When NaCrSe₂ (R-3m) is calculated with GGA-PBEsol, the volume of the unit cell (hexagonal axes, 12 atoms) is 241.9 Å³. We ran r²SCAN on MoPdPt (Pmmn) and found that its cell volume is 89.76 Å³ and its number of formula units Z is 2. We ran r²SCAN+rVV10 on SrCa₂Ni₃ (C2/m) and found that its volume of the conventional unit cell (24 atoms) is 617.0 Å³. When simple cubic elemental phosphorus is calculated with r²SCAN+rVV10, the unit cell volume is 14.38 Å³ and the number of atoms in the cell is 1. We ran r²SCAN+rVV10 on BiInS₃ (Pnma) and found that its cell volume is 456.4 Å³ and its number of atoms in the cell is 20. When Hg₃Sb₂O₂F₈ (P-1) is calculated with r²SCAN+rVV10, the unit cell volume (Z = 1) is 241.5 Å³. When In₅N₂Sb₃ (Cm) is calculated with GGA-PBEsol, the unit cell volume is 503.5 Å³ and the number of formula units Z is 2. When Hg3Zn2STe4 (Cm) is calculated with PET-MAD-S 1.6 (machine-learned potential), the cell volume V is 609.6 Å³ and the number of formula units Z is 2.